crystal	space group	theory	remark	magnetic moment [μB/formula unit]
ErFe3Ge2	P6/mmm, No. 191	r2SCAN	4f moments left out	0.00
HfMoO4	P21/c, No. 14	r2SCAN+U	the magnetic order is undecided	2.00
RbHgAs	P63/mmc	HSEsol	-	0.00
L10 FePt	P4/mmm	vdW-DF-cx	in its own antiferromagnetic order	0.00